| compound | symmetry | case | functional | result | experiment |
|---|---|---|---|---|---|
| PtF3 | #148 | - | r²SCAN | magnetisation 0.22 T | saturation moment per atom 0.2 μB (LiSbF6 type, 4.2 K, magnetization vs 1/H) |
| RhTiRuSe4 | Cm | - | HSE06 | computed gap of one spin 0.42 eV | - |
| K2La(NO3)5·2H2O | #43 | - | r²SCAN | mean Bader basin volume (K) 20.5 Å³; mean Bader basin volume (La) 17.3 Å³; mean Bader basin volume (N) 5.8 Å³; mean Bader basin volume (H) 1.9 Å³; mean Bader basin volume (O) 15.6 Å³ | - |
| K2Mn2O3 | #14 | - | r2SCAN+U | largest atomic moment 3.91 μB; magnetisation 0.00 T; lead of parallel spins over the best other order -98 meV per magnetic atom | - |
| CaHOF | R3m | +1.6% biaxial strain in the (0001) plane | WC | energy relative to the unstrained cell 2.600 meV/atom; mean in-plane stress, positive in tension 1.972 GPa | - |
| CdMoN2 | #186 | - | r²SCAN | volume 12.0 Å³ per atom | - |
| Pb2Cd2S3Te | R3m | - | r²SCAN | computed smallest direct gap 1.396 eV | - |
| Cs2SrZnBr6 | #225 | - | CAM-B3LYP | computed band gap 6.92 eV | - |
| Sc3HfBi4 | #65 | - | r2SCAN+rVV10 | states at the Fermi level per eV per atom of its element (Sc 3d) 0.46; states at the Fermi level per eV per atom of its element (Hf 5d) 0.78; states at the Fermi level per eV per atom of its element (Bi 6s) 0.004; states at the Fermi level per eV per atom of its element (Bi 6p) 0.085 | - |
| cubic CoSi2(110) covered by orthorhombic HfSi2(021) | - | - | r2SCAN+rVV10 | work of separation 2.90 J/m²; shortest distance across 2.15 Å; contact potential -0.12 eV | - |
| ZrCuGe | #62 | substitutional titanium impurity at the zirconium site, 1 out of 8 | HSE06 | substitution energy 0.77 eV | - |
| Fe5IrPt2 | #139 | - | r²SCAN | log moment slope with log volume 0.41; hydrostatic bulk modulus 206 GPa | - |